Ca6MgNi in R-3m
functional: r2SCAN meta-GGA
Mg quadrupolar coupling magnitude: 1.40 MHz
highest-frequency Mg NQR line: 0.419 MHz
zz component of the Ni electric-field-gradient tensor in its principal axis system: 0.73 ×10²¹ V/m²
EFG asymmetry parameter η at the Ni site: 0.00
Ni quadrupolar coupling magnitude: 2.87 MHz
highest-frequency Ni NQR line: 1.43 MHz

MnOF in C2
functional: r2SCAN+U
Curie temperature (Tc): 135 K
MFA critical temperature T_c: 196 K
T_CW: 193 K
magnon bandwidth: 40 meV
stiffness constant D in the magnon dispersion E = Dq²: 41 meV Å²
magnetic exchange stiffness (A_ex): 2.0 pJ/m

Ta₂ZrC₃ in Immm
functional: r2SCAN, from the optical spectrum
ω_p,intra: 6.79 eV

Fe₂KSb₂ in Cmmm, double counting: fixed, bands: r2scan, kelvin: 600
functional: r2SCAN+DMFT at 600 K with a fixed double counting
proportion of states on the magnetic ions at the poorer edge of the DMFT band gap, defined as 0 if the gap is absent or set by a broad band: 0.00 %
mean persistent Fe moment (DMFT): 1.85 μ_B

Hf₃ScSi₄ in Pm
functional: r2SCAN meta-GGA
formation energy per atom: -0.8 eV atom⁻¹

CsAsSe2 in Pbca, Ni on As's site
functional: r2SCAN+rVV10 with HSE06 band edges
no-phonon line energy for electron trapping by the defect in charge state 0: 1.47 eV
Franck–Condon relaxation energy on electron trapping by the 0 charge state: 0.33 eV
average phonon energy for electron capture in charge state 0: 15 meV
lower bound on the Huang–Rhys factor S for electron capture in charge state 0: 21.5
classical electron capture barrier ΔE_b (initial charge 0): 0.99 eV
luminescence band maximum for radiative capture of an electron by the defect with charge 0: 1.14 eV

Cs2Sb4O11 in C2/m
functional: r2SCAN meta-GGA
BTE-calculated LTC along the a axis at 300 K using r2SCAN: 2.25 W m⁻¹ K⁻¹
lattice thermal conductivity along the b axis at 300 K (BTE, r2SCAN): 2.41 W m⁻¹ K⁻¹
κ_L along c at 300 K (r2SCAN-BTE): 2.88 W m⁻¹ K⁻¹
thermal-conductivity-weighted median phonon mean free path at 300 K from r2SCAN BTE calculations: 11.9 nm
isotropic average of the lattice thermal conductivity tensor at 300 K without isotopic disorder (phonon Boltzmann equation, r2SCAN meta-GGA): 2.53 W m⁻¹ K⁻¹
fractional four-phonon contribution to the inverse lifetime of heat-carrying phonons at 300 K from Boltzmann transport theory at the r2SCAN level: 8.4 %

IrRhCo₄ in P4/mmm
functional: r2SCAN meta-GGA
crystal density: 11.96 g/cc
cohesive energy (E_coh): 5.23 eV atom⁻¹
density of states at the Fermi energy: 0.839 per eV per atom

InScTe₃ in R3̄m
functional: r2SCAN+rVV10
volume: 34 Å3/atom

NaSbTe₂ in R3̄m
functional: r2SCAN+rVV10
crystal density: 5.36 g/cc
E_compound − E_competing phases: -30 meV per atom
cohesive energy (E_coh): 2.77 eV atom⁻¹
observed: NaSbTe2 (cubic, Fm-3m): density = 5.24 g/cm³ (calculated from lattice parameters; quenched, metastable)

ZnPtPd₆ in P4/mmm
functional: r2SCAN meta-GGA
electronic DOS at the Fermi energy: 1.32 per eV per atom

Zn2Sn2As3N in C2, at 300 K
functional: r2SCAN meta-GGA
median phonon mean free path for heat conduction: 140 nm
v_median of heat-carrying phonons: 2.3 km s⁻¹
τ_median of heat-conducting phonons: 49 ps

Sr2AcPaSb4 in P2/m
functional: r2SCAN+rVV10
E above hull: 33 meV per atom
cohesive energy (E_coh): 4.36 eV atom⁻¹
crystal density: 6.53 g/cc
energy of formation including the spin-orbit interaction: -1.157 eV atom⁻¹

RuNi₆V₂ in C2/m
functional: r2SCAN meta-GGA
electronic DOS at the Fermi energy: 0.96 per eV per atom

Pt₂LaSr in Amm2
functional: r2SCAN meta-GGA
imaginary part of the interband dielectric function at 0.5 eV: 28
imaginary part of the interband dielectric function at 0.75 eV: 15
imaginary part of the interband dielectric function at 1 eV: 9.3
imaginary part of the interband dielectric function at 1.25 eV: 7.6
imaginary part of the interband dielectric function at 1.5 eV: 10
imaginary part of the interband dielectric function at 2 eV: 15

Au₃Y₂Si in R3̄m
functional: DFT (PBEsol)
formation energy per atom: -0.6 eV atom⁻¹